Computed values

Crystal	Space group	System	Method	Remark	Result	expt.
Pd16B3	C2/c	-	r2SCAN	-	shortest Pd–B bond length 2.03 Å	-
ZrSi2C3	Pmm2	neutral H interstitial defect, 24-atom cell	OFR2	-	theoretical ε(lowest unoccupied) − ε(highest occupied) 0.000 eV	-
Na4MgF6	R-3c	-	r2SCAN shifted to the HSE06 gap	-	direct optical absorption onset E_onset at 1 μm⁻¹ 8.62 eV; theoretical absorption onset relative to the band gap 0.12 eV; direct optical absorption onset E_onset at 10 μm⁻¹ 9.05 eV; absorption coefficient at 589 nm from direct transitions 0.00 per μm; theoretical maximum power conversion efficiency of a 0.5 μm thick solar cell from direct absorption 0.0 %	-
Si3Ge(112) [diamond structure (110)]/AlGaAs2(112) [zincblende (110)]	-	-	r2SCAN+rVV10 with HSE06 band edges	not checked against measurements	barrier height for holes going from the film to the substrate 0.33 eV; barrier height for electrons going from the substrate to the film -0.59 eV	-
Au5PdMn2	Pbam	-	r2SCAN	-	3d orbital population per Mn atom (occupied states) 5.4; occupied Mn 3d band center relative to the Fermi level -3.80 eV; 4d orbital population per Pd atom (occupied states) 9.5; occupied Pd 4d band center relative to the Fermi level -2.96 eV; 5d orbital population per Au atom (occupied states) 9.7; occupied Au 5d band center relative to the Fermi level -4.93 eV	-
In2GaAlAs4	P3m1	-	GFN1-xTB (tight binding)	-	mean atomic volume 24.6 Å³ per atom	-
NiSc6Te2(0001) surface	P-62m	top layer Sc3Te2, then Sc3Ni and, on the other side, top layer Sc3Ni, then Sc3Te2	r2SCAN	-	average surface energy 1.17 J/m²; average isotropic surface stress (positive = tensile) 0.8 N/m	-
AlZn3Sc2	P63/mmc	-	r2SCAN	-	logarithmic derivative of the magnetic moment with respect to volume 1.74; bulk modulus B 92.3 GPa	-
Zr2BiTlS6	P21/m	no spin	r2SCAN+rVV10	-	ΔH_f -1.27 eV per atom	-
Ag3NaO2	Ibam	at 300 K	r2SCAN	-	cubic anharmonic force as a percentage of the harmonic force at classical thermal displacements 24; percent of heat-carrying phonon scattering due to four-phonon processes 27; percentage of κ_lat carried by phonon coherences 9	-
RhCr2Ag2S6	C2/m	at 300 K	r2SCAN	metallic, and in good metals electrons carry most of the heat; the lattice part leaves out scattering by electrons, so may be too high	κ_L along a 3.5 W m⁻¹ K⁻¹; κ_ph ∥ b 3.6 W m⁻¹ K⁻¹; phonon thermal conductivity parallel to c 4.9 W m⁻¹ K⁻¹	-
SnSSe	I41md	+0.5% uniaxial strain along [110]	BLYP	-	mean atomic volume 28.5 Å³ per atom	-
Ca2NI	P63/mmc	-	HSE06	-	theoretical band-gap energy 3.42 eV	-
Cu2CdSiS4	Pmn21	-	r2SCAN+rVV10	-	ΔH_f -0.64 eV per atom	-
ZrY3N4	Cmmm	-	r2SCAN, with independent particles	-	365 nm k value of the film 1.01; film RI at 365 nm 2.61	-
SnZn2AuSr	Imm2	-	PBEsol	-	resistivity ρ at 300 K 21.1 micro-ohm cm	-
LaRhO3	Cmcm	-	r2SCAN+SOC	-	SOC-corrected r2SCAN band gap 0.92 eV	LaRhO3 (perovskite, Pnma): band gap 1.6 eV (approximate value)
Fe2CoB2	Immm	-	r2SCAN	-	small-sphere absorption in water over the 400–700 nm range 15 μm²/μm³; small-sphere absorption in water over the 700–1350 nm range 5.1 μm²/μm³	-
Cu2CdGeTe2S2	C2	-	r2SCAN	-	Froehlich coupling parameter of the electron polaron 0.125; E_b (electron polaron) 3.2 meV; electron polaron effective mass 0.089 m0; hole Fröhlich coupling constant 0.275; stabilisation energy of the hole polaron 6.9 meV; average LO phonon energy 25 meV	-
CuNa3K3Br8	C2/m	-	r2SCAN+rVV10	-	mean atomic volume 30.6 Å³ per atom	-
3R-tungsten(IV) selenide	-	Se self-interstitial, in the growth that favours it most	r2SCAN+rVV10 with HSE06 band edges	-	ΔH_f (E_F = E_VBM + E_g/2) 3.97 eV	-
NaNd(CO3)2	Pmc21	-	r2SCAN	-	depth of the in-gap state of the self-trapped hole 2.24 eV; E_ST(h⁺) 0.90 eV	-
glassy SiYLaOxNy (Si:Y:La = 40:40:20, O:N = 81:19)	-	-	a learned potential	-	specific mass 4.598 g/cm3; number of atoms per unit volume 71.514 atoms/nm³; mean coordination of the cations 5.675	-
CaCr4C4	I4/m	-	r2SCAN	-	rigidity modulus 99.1 GPa; elastic modulus (E) 253 GPa; Poisson coefficient 0.28; volumetric mass density 5.06 g/cm3; bulk modulus B 188 GPa; elastic anisotropy index Aᵁ 0.35	-